PBEsol with spin–orbit coupling gives cubic SrPtGe (P2_13, no. 198) a ħω_p of 2.6 eV, a v_F,rms of 0.56 ×10⁶ m/s, a ħω_ln of 10 meV, an Allen–Dynes root-mean-square phonon frequency ω_2 of 14 meV, a product λ⟨ω²⟩ of electron-phonon coupling strength and mean-square phonon energy of 41 meV² and a phonon energy ħω where cumulative λ(ω) reaches λ/2 of 11 meV.
r2SCAN gives D019 ZrNi3 a ħω_p of 2.4 eV, a v_F,rms of 0.23 ×10⁶ m/s, a ħω_ln of 18 meV, an Allen–Dynes root-mean-square phonon frequency ω_2 of 23 meV, a product λ⟨ω²⟩ of electron-phonon coupling strength and mean-square phonon energy of 77 meV² and a phonon energy ħω where cumulative λ(ω) reaches λ/2 of 22 meV.
r2SCAN predicts that Zr2CN (P4/mmm) has a ħω_p of 6.2 eV, a v_F,rms of 0.89 ×10⁶ m/s, a density of states at the Fermi level for both spins of 0.23 per eV per atom, an Eliashberg coupling constant λ of 0.49, a transport e-ph coupling strength (λ_tr) of 0.60 and a phonon energy at 50% of the integrated transport EPC strength λ_tr of 32 meV.
r2SCAN gives orthorhombic Sr2Cu2Zn (Immm, no. 71) a plasma energy ħω_p along a of 5.1 eV, a b-axis plasma energy of 3.9 eV and a plasma frequency ω_p along c of 3.0 eV.
r2SCAN gives tetragonal LaIrP (I4_1md, no. 109) a plasma energy ħω_p along a of 3.3 eV and a plasma frequency ω_p along c of 2.9 eV.
r2SCAN gives rhombohedral PdPt2Sn4 (R-3m, no. 166) a ħω_p of 6.2 eV, a v_F,rms of 1.01 ×10⁶ m/s, a density of states at the Fermi level for both spins of 0.31 per eV per atom, an Eliashberg coupling constant λ of 0.40, a transport e-ph coupling strength (λ_tr) of 0.39 and a phonon energy at 50% of the integrated transport EPC strength λ_tr of 8.6 meV.
r2SCAN predicts that monoclinic Y4PSe2S (P2/m, no. 10) has a ħω_p of 4.0 eV, a v_F,rms of 0.64 ×10⁶ m/s, a density of states at the Fermi level for both spins of 0.34 per eV per atom, an Eliashberg coupling constant λ of 0.34, a transport e-ph coupling strength (λ_tr) of 0.39 and a phonon energy at 50% of the integrated transport EPC strength λ_tr of 16 meV.
r2SCAN predicts that Ni3Sn-type LaAl3 (P6_3/mmc, no. 194) has a ħω_p of 3.5 eV, a v_F,rms of 0.55 ×10⁶ m/s, a density of states at the Fermi level for both spins of 0.36 per eV per atom, an Eliashberg coupling constant λ of 0.28, a transport e-ph coupling strength (λ_tr) of 0.28 and a phonon energy at 50% of the integrated transport EPC strength λ_tr of 24 meV.